Computed values

r²SCAN shifted to the HSE06 gap predicts that Sm3Tb(PO4)4 in Cm (remark: 4f levels left out) has an onset of direct absorption at 1 per μm of 7.79 eV, a calculated onset above band gap of 0.16 eV, an onset of direct absorption at 10 per μm of 8.04 eV, a direct absorption at 589 nm of 0.00 per μm and an efficiency of an ideal solar cell 0.5 μm thick by direct absorption of 0.0 %. r²SCAN+rVV10 shifted to the HSE06 gap predicts that SrRbI2Br in P4/mmm has an onset of direct absorption at 1 per μm of 4.79 eV, a calculated onset above band gap of 0.34 eV, an onset of direct absorption at 10 per μm of 5.49 eV, a direct absorption at 589 nm of 0.00 per μm and an efficiency of an ideal solar cell 0.5 μm thick by direct absorption of 0.0 %. r²SCAN+rVV10 shifted to the HSE06 gap gives C5H4BrClCuN in P2_1/c an onset of direct absorption at 1 per μm of 3.04 eV, a calculated onset above band gap of 0.29 eV, an onset of direct absorption at 10 per μm of 3.41 eV, a direct absorption at 589 nm of 0.00 per μm and an efficiency of an ideal solar cell 0.5 μm thick by direct absorption of 3.6 %. r²SCAN shifted to the HSE06 gap predicts that KTaAs2O8 in C2/m has an onset of direct absorption at 1 per μm of 4.91 eV, a calculated onset above band gap of 0.29 eV, an onset of direct absorption at 10 per μm of 5.70 eV, a direct absorption at 589 nm of 0.00 per μm and an efficiency of an ideal solar cell 0.5 μm thick by direct absorption of 0.0 %. r²SCAN shifted to the HSE06 gap gives Na4(SeO4)2·3H2O in Fdd2 an onset of direct absorption at 1 per μm of 6.49 eV, a calculated onset above band gap of 0.55 eV, an onset of direct absorption at 10 per μm of 7.07 eV, a direct absorption at 589 nm of 0.00 per μm and an efficiency of an ideal solar cell 0.5 μm thick by direct absorption of 0.0 %.